DFT results

crystal & symmetry & theory & real relative permittivity (n² − k²) at 633 nm & Im(ε) at 633 nm \\
\hline
MoCo2Zn & P4/mmm & r2SCAN & 4.7 & 30 \\